First-principles data

[r2SCAN] Sc2InAl2N5 (R-3m): minimum optical phonon frequency ω_min at the Γ point (imaginary modes negative) = 102.8 cm-1, κl,avg (300 K) = 10.42 W/(m K), κph(300 K) perpendicular to the c axis = 12.47 W/(m K), lattice thermal conductivity κL along c at 300 K = 6.326 W/(m K), directionally averaged lattice thermal conductivity at 300 K without isotope scattering = 10.43 W/(m K)
[r2SCAN] monoclinic FeGa2Se2S2 (C2): Vzz(Fe) = 13.1 ×10²¹ V/m², electric field gradient asymmetry η at the iron nucleus = 0.78, Vzz(Se) = -20.7 ×10²¹ V/m², electric field gradient asymmetry η at the selenium nucleus = 0.63, Vzz(S) = -9.69 ×10²¹ V/m², electric field gradient asymmetry η at the sulfur nucleus = 0.65
[r2SCAN] orthorhombic Ga2SnO4 (Ama2): slope of ω(P) for the highest-energy phonon = 2.3 cm-1/GPa, mode Grüneisen parameter of the highest-frequency phonon = 0.17, minimum Grüneisen coefficient of vibrational modes with wavenumbers of at least 50 cm-1 = -2.3, K = 60 GPa
[r2SCAN] tetragonal Li2SrTiS4 (I-42m): modulus of rigidity (G) = 18 GPa, elastic modulus (E) = 48 GPa
[r2SCAN+rVV10] triclinic C5H6AgClN2O4 (P-1): specific heat at constant volume at 298 K = 0.699 J g⁻¹ K⁻¹
[r2SCAN] monoclinic Y2Ti4O11 (C2/c): hole mass 2° off the ab-plane normal = 3.3 m0, effective mass of holes in the b direction = 6.8 m0, hole eff. mass (2° from a) = 9.6 m0
[r2SCAN+rVV10] rhombohedral BaCaBiI (R-3m): electron affinity (EA) of a single layer = 3.44 eV, monolayer thickness between outermost atomic centers = 11.93 Å, layer strain upon isolation from the bulk = -2.0 %, center-to-center distance between adjacent layers in the bulk = 14.00 Å, shortest interlayer contact distance d_min = 4.02 Å
[r2SCAN] tetragonal BeZn2P2 (P4_2/nmc): crystal density = 4.14 g/cm^3, energy relative to competing phases = 79 meV/atom, atomization energy per atom = 2.92 eV/atom
[r2SCAN] Sc5InAl4 (P4/mmm): intensity reflection coefficient at 450 nm = 54 %, intensity reflection coefficient at 550 nm = 59 %, intensity reflection coefficient at 633 nm = 61 %, intensity reflection coefficient at 650 nm = 61 %
[r2SCAN with HSE06 band edges] monoclinic AgSnO(AsO4) (C2/c), N_O, frac. coords [0.1, 0.21, 0.62], Wyckoff symbol 8f: E_ZPL (hole capture, initial charge -1) = 1.54 eV, Franck–Condon shift for hole capture at charge -1 = 0.52 eV, classical barrier height Eb for nonradiative h⁺ capture at q = -1 = 0.50 eV, emission maximum assuming radiative hole capture by a center of charge -1 = 1.02 eV
[r2SCAN+U] triclinic Ca2CrWO6 (P-1): C45 = 2.3 GPa, C46 = 3.1 GPa, C56 = -5.3 GPa
[HSE06] HfS3 (Cmcm), Hf vacancy (remark: further charges may be stable): double donor level (+1/+2) above Ev = 0.17 eV, double donor level (+1/+2) below Ec = 1.62 eV, transition level (-1/+1) above Ev = 0.80 eV, transition level (-1/+1) below Ec = 0.99 eV, double acceptor level (-2/-1) above Ev = 1.38 eV, double acceptor level (-2/-1) below Ec = 0.41 eV
[r2SCAN] orthorhombic LuPa2O6 (Immm): Vzz(Lu) = 0.92 ×10²¹ V/m², electric field gradient asymmetry η at the lutetium nucleus = 1, magnitude of the Lu quadrupole coupling constant = 77.5 MHz, highest Lu NQR frequency = 14.8 MHz
[SevenNet-l3i5 (machine-learned potential)] monoclinic CoCu2Al8 (C2/m): atomic volume = 15.2 Å³/atom
[r2SCAN+rVV10] CdO (100) covered by NbIr3 (110), lattice match 2 (remark: this method failed a lab check: work of separation): interfacial work of separation = 2.25 J/m2
[r2SCAN] hexagonal Ba4Nb2O9 (P6_3/m): atomic volume = 17.7 Å³/atom
[r2SCAN with HSE06 band edges] zinc-blende BeSe (F-43m), Cu on Be's site (remark: further charges may be stable): acceptor level (-1/0) above Ev = 1.65 eV, acceptor level (-1/0) below Ec = 1.84 eV
[r2SCAN+rVV10] orthorhombic GdScS2I2 (Pmm2): ⟨q_Bader⟩(Gd) = 1.90 e, ⟨q_Bader⟩(Sc) = 1.87 e, ⟨q_Bader⟩(S) = -1.27 e, ⟨q_Bader⟩(I) = -0.61 e
[DD-r2SCANH] triclinic C6H8O4 (P1): calculated Eg = 7.06 eV
[r2SCAN] tetragonal Sr2Ag4In3Sn (P-4m2): Sr 4d partial density of states at the Fermi level per eV per Sr atom = 0.52, Ag 4d partial density of states at the Fermi level per eV per Ag atom = 0.061, In 5s partial density of states at the Fermi level per eV per In atom = 0.061, In 5p partial density of states at the Fermi level per eV per In atom = 0.68, Sn 5s partial density of states at the Fermi level per eV per Sn atom = 0.069, Sn 5p partial density of states at the Fermi level per eV per Sn atom = 0.38
[r2SCAN+U+rVV10] triclinic Co(H3PO4)2(H2PO4)2 (P-1): H–O nearest-neighbor distance = 0.98 Å, P–O nearest-neighbor distance = 1.51 Å, Co–O nearest-neighbor distance = 2.07 Å
[r2SCAN] tetragonal ScTiAu4 (P4/mmm): DOS(EF) (with SOC) = 0.39 per eV per atom
[HSE06] monoclinic La17GdCu6O36 (C2/m): atomic volume = 14.7 Å³/atom
[r2SCAN+rVV10 shifted to the HSE06 gap] monoclinic C8H6O5Zn (C2/c): index of refraction along c at a wavelength of 589 nm = 1.60, refractive index along the b axis at 589 nm = 1.88, refractive index at 589 nm normal to the bc plane = 2.01